Simulation summary

Crystal & Space group & Functional & E$_{coh}$ (AFQMC) [eV atom⁻¹] & Correlation fraction of the cohesive energy (E$_{coh}$^corr/E$_{coh}$) [%] \\
\hline
RbSnS3 & P-1 & AFQMC on cohesion (with the RPA's size correction) & 3.487 & 45 \\
aluminum bismuth arsenide (Al$_2$BiAs) & I-42d, #122 & AFQMC on cohesion (with the RPA's size correction) & 3.47 & 47 \\
copper gold sulfide (CuAuS) & Cmcm, #63 & AFQMC on cohesion (with the RPA's size correction) & 3.48 & 56 \\
BeZnSi2P4 & I-42m & AFQMC on cohesion (with the RPA's size correction) & 3.97 & 44 \\
rubidium lithium cadmium oxide (RbLiCdO$_2$) & C2/m, #12 & AFQMC on cohesion (with the RPA's size correction) & 3.30 & 47 \\
kyawthuite (BiSbO4) & C2/c & AFQMC on cohesion (with the RPA's size correction) & 4.232 & 59 \\